Simulation summary

formula & space group & theory & result \\
\hline
cubic Sc$_6$InSnC$_2$ & Fm-3m, No. 225 & PBEsol & volume of the unit cell 725.9 Å³; number of formula units Z 4 \\
orthorhombic SrAu$_2$MgGe & Imm2, No. 44 & PET-MAD-S 1.6 (machine-learned potential) & cell volume V 222.4 Å³; number of formula units Z 2 \\
Mo6RuNi & Pm-3 & MS1 & unit cell volume 118.0 Å³; number of formula units Z 1; volume per atom 14.75 Å³ \\
orthorhombic Ag$_2$Te & P2$_1$2$_1$2$_1$, No. 19 & SOGGA & cell volume (Z = 4) 259.1 Å³ \\